Computed values

formula & space group & theory & number of electrons outside the atoms per formula unit \\
\hline
Sr5Ca7 & Pmm2 & r2SCAN & 0.35 \\
cubic La$_4$CoCd & #216 & r2SCAN & 0.13 \\
tetragonal Gd$_2$Ag & #139 & r2SCAN & 0.03 \\
orthorhombic Y$_3$AgGa & #63 & r2SCAN & 0.24 \\
Ba4BiS2 & Cmcm & r2SCAN+rVV10 & 0.18 \\
orthorhombic Sc$_3$GeN & #63 & r2SCAN & 0.20 \\
cubic La$_{12}$Ni$_6$Au & #204 & r2SCAN & 0.45 \\
Sc6Mg2C & Fm-3m & r2SCAN & 0.72 \\
tetragonal PdBe$_{12}$ & #139 & r2SCAN & 13.22 \\
Y4CSe & P2/m & r2SCAN & 0.14 \\
tetragonal Zr$_3$Ag$_2$ & #139 & r2SCAN & 0.27 \\
Sr4Se3 & R-3m & r2SCAN+rVV10 & 0.76 \\
tetragonal Y$_5$Ga$_3$ & #130 & r2SCAN & 0.07 \\
rhombohedral Cs$_6$OBr$_3$ & #167 & r2SCAN+rVV10 & 0.37 \\